Calculated properties

PBEsol+SOC gives HfAgZn₂ in Fm3̄m, No. 225 a volume of the conventional unit cell of 255.7 Å³ and a number of atoms in the cell of 16.
r2SCAN gives VAu3 in Pm-3m a unit-cell volume of 68.36 Å³ and a number of formula units Z of 1.
r2SCAN gives Ta₂V₃Co in R3̄m, No. 166 a volume of the conventional unit cell (hexagonal axes, 18 atoms) of 257.0 Å³.
PBEsol gives FeCo₄Sb₄ in I4/m, No. 87 a unit cell volume (18 atoms) of 300.3 Å³.
r2SCAN gives Rb₄K₂Zr₂Se₂BrClF₈ in P4mm, No. 99 a unit cell volume of 514.8 Å³, a number of formula units Z of 1 and a volume per atom of 25.74 Å³.
r2SCAN predicts that Cs5Rb4AuO in Cmcm has a conventional cell volume (44 atoms) of 3278 Å³.
r2SCAN gives EuVO4 in I41/amd a unit cell volume (24 atoms) of 334.1 Å³.
LDA gives ZrSiC₂ in P6₃mc, No. 186 a volume of the unit cell of 103.3 Å³, a number of formula units Z of 2 and a volume per atom of 12.91 Å³.